Computed values

MgGa$_{2}$GeN$_{4}$ [Pmm2, No. 25] | GGA-PBEsol | cell volume 93.07 Å³ | number of atoms in the cell 8
Mg3ZnTe4 [P-43m] | PET-OMAD-S (machine-learned potential) | cell volume 255.6 Å³ | number of atoms in the cell 8